alpha-Al2O3 in R-3c, Ge on Al's site next to a vacancy of O
functional: HSE06
remark: Ge_Al–v_O can rearrange into a lower defect; shallow levels aren't counted
highest stable charge: 3 e

ordered Hf₀.₅Zr₀.₅O₂ in Pc, La_Zr center, modeled as an ordered alloy
functional: HSE06
remark: the host may rearrange around La_Zr(+2); shallow levels aren't counted
highest stable charge: 2 e

InGaZnO₄ in P2/m, W_In–Fᵢ, modeled as an ordered alloy
functional: HSE06
remark: shallow levels aren't counted
highest stable charge: 2 e
lowest stable charge: 1 e

diamond cubic Si in Fd-3m, Au on Si's site next to N on Si's site
functional: HSE06
remark: shallow levels aren't counted
highest stable charge: 1 e
lowest stable charge: -1 e

B1 MgO, F_O–N_O
functional: HSE06
remark: F_O–N_O(+4) may not be converged; shallow levels aren't counted
highest stable charge: 4 e

fluorite CaF₂, Hᵢ center
functional: HSE06
remark: shallow levels aren't counted
highest stable charge: 1 e
lowest stable charge: -1 e

quartz (SiO₂) in P3₂21, Mg_Si–Hᵢ
functional: HSE06
remark: the host may rearrange around Mg_Si–H_i(+2); shallow levels aren't counted
highest stable charge: 2 e

2H-MoS₂ in P6₃/mmc, Re_Mo–Hᵢ
functional: HSE06
remark: shallow levels aren't counted
highest stable charge: 2 e
lowest stable charge: 0 e